DFT results

compound	space group	functional	result
Ba2Au2SnSbGe4	Amm2	HSE03+SOC	unit-cell volume 497.8 Å³; number of atoms in the cell 20
ScAl3Se4Te2	C2, monoclinic	hybrid DFT (HSE06)	conventional cell volume 493.3 Å³; number of formula units Z 2
YGa	Cmcm, orthorhombic	PBE0	volume of the unit cell (8 atoms) 192.2 Å³
Au	Im-3m, cubic	DFT (r2SCAN)	unit-cell volume 35.19 Å³; number of atoms in the cell 2
Y2InGa2	P4/mbm, tetragonal	DFT (r2SCAN)	conventional cell volume 228.8 Å³; number of formula units Z 2; volume per atom 22.88 Å³
Al2Ge2Se3S	Fmm2, orthorhombic	DFT (LDA)	volume of the unit cell (32 atoms) 684.1 Å³
ZrMn6Ga2Sn4	P6/mmm, hexagonal	DFT (r2SCAN)	cell volume V (Z = 1) 233.2 Å³; volume per atom 17.94 Å³
CrOsO4	Pnc2	DFT (r2SCAN)	cell volume V 122.5 Å³; number of atoms in the cell 12